{"formula": "monoclinic gallium sesquioxide", "case": "Sn(Ga)-C(O) complex", "xc": "HSE06", "metastable (0/+1) CTL above the VBM [eV]": 3.24, "metastable (0/+1) CTL below the CBM [eV]": 0.94, "metastable (-1/0) CTL above the VBM [eV]": 3.11, "metastable (-1/0) CTL below the CBM [eV]": 1.08}
{"formula": "monoclinic hafnium(IV) oxide", "case": "V(Hf)-Ti(Hf) complex", "xc": "HSE06", "remark": "Ti_Hf–v_Hf(-4) may not be converged; Ti_Hf–v_Hf can rearrange into a lower defect", "metastable (-4/-3) CTL above the VBM [eV]": 1.79, "metastable (-4/-3) CTL below the CBM [eV]": 3.90}